Task: estimate the HSE06 + SOC result for Ag2GeHgSeTe3 (space group Cm).
Answer: undoped conductivity over relaxation time (third, 300 K) 0.00028 ×10¹⁸ per Ω m s, undoped conductivity over relaxation time (third, 600 K) 0.039 ×10¹⁸ per Ω m s and undoped conductivity over relaxation time (third, 900 K) 0.31 ×10¹⁸ per Ω m s

Task: estimate the CHGNet 0.3.0 (machine-learned potential) result for hexagonal cadmium telluride (+0.5% strain applied along the [0001] axis).
Answer: lowest optical phonon at the zone centre (negative if imaginary) 15.95 cm⁻¹